1. Pd2Pt5Au3Ag (No. 8): PET-OMat-S (machine-learned potential) cell volume V (Z = 2) 358.5 Å³, volume per atom 16.30 Å³
2. Sr2RuO4 (Fmmm): PET-OMat-S (machine-learned potential) cell volume V (Z = 4) 391.8 Å³, volume per atom 13.99 Å³